At the r2SCAN level, Tl₂K₂SeS (Pmc2₁, no. 26) (1 + 1 superlattice) shows an average electron effective mass of 0.57 m_0. At the r²SCAN+rVV10 level, CrSeBr (Pmmn, no. 59) shows an average electron effective mass of 0.62 m_0. At the r2SCAN level, K₃Np₂O₅F₂ (I4/mmm, no. 139) shows an average electron effective mass of 6.70 m_0. At the r²SCAN+rVV10 level, C₂H₆N₄S₂ (P2₁/c, no. 14) shows an average electron effective mass of 3.37 m_0. At the HSE06 level, KLiCrO4 (I-4) (+2% biaxial strain in the (001) plane) shows an average electron effective mass of 3.63 m_0. According to r²SCAN+rVV10, C₅H₁₂N₂S (C2/c, no. 15) has an average electron effective mass of 3.50 m_0. According to r2SCAN, SrZnCr₂O₈ (R3̄, no. 148) has an average electron effective mass of 5.40 m_0. According to PBEsol, Na₂TlBiI₃Br₃ (P1, no. 1) (remark: doubtful) has an average electron effective mass of 0.89 m_0.